ordered Ge₀.₅Si₀.₅ in P3̄m1, No. 164 | r²SCAN | theoretical derivative of the smallest direct gap with respect to ln V -3.20 eV | hydrostatic bulk modulus 84.5 GPa
HfZrV₆N₈ in Fmmm, No. 69 | PBEsol+DMFT | theoretical Eg 0.00 eV
ErCo(CN)₆ in P6₃/mmc, No. 194 | r²SCAN | mean on-site force constant Φii of Er 265 N/m | mean on-site force constant Φii of Co 616 N/m | mean on-site force constant Φii of C 761 N/m | mean on-site force constant Φii of N 675 N/m
C₁₄H₁₂N₄ in P1̄, No. 2 | r²SCAN+rVV10 | electron effective mass along a direction 19° from the reciprocal axis c* 2.6 m_0 | me* (18° from [100]) 4.8 m_0